| formula | space group | theory | result |
|---|---|---|---|
| LaScRuSi2 | I-4m2, tetragonal | DFT (r2SCAN) | shortest Si–Si bond length 2.46 Å; shortest Ru–Si bond length 2.62 Å; shortest Sc–Si bond length 2.62 Å; shortest La–Si bond length 3.18 Å |
| VFeB | Pmma | DFT (r2SCAN) | shortest B–B bond length 1.81 Å; shortest Fe–B bond length 2.08 Å; shortest V–B bond length 2.23 Å |
| Li3La3PbSn2 | P-62m | DFT (r2SCAN) | shortest Li–Pb bond length 3.00 Å; shortest Li–Sn bond length 3.05 Å; shortest La–Pb bond length 3.32 Å |
| V4Ru4Rh5 | I4/m, tetragonal | DFT (r2SCAN) | shortest V–Ru bond length 2.58 Å; shortest V–Rh bond length 2.59 Å; shortest Ru–Rh bond length 2.63 Å |
| HoRh3Si2 | P6/mmm | DFT (r2SCAN) | shortest Rh–Si bond length 2.41 Å; shortest Ho–Si bond length 3.16 Å |
| KCaRhH6 | F-43m, cubic | DFT (r2SCAN) | shortest Rh–H bond length 1.66 Å; shortest Ca–H bond length 2.66 Å; shortest K–H bond length 2.66 Å |
| PbMnIn2Br6 | P21/c, monoclinic | r2SCAN+U+rVV10 | shortest Mn–Br bond length 2.69 Å; shortest Pb–Br bond length 3.00 Å; shortest In–Br bond length 3.18 Å |
| CoC2O4·4H2O | P-1 | r2SCAN+U+rVV10 | shortest H–O bond length 0.97 Å; shortest C–O bond length 1.25 Å; shortest Co–O bond length 2.02 Å |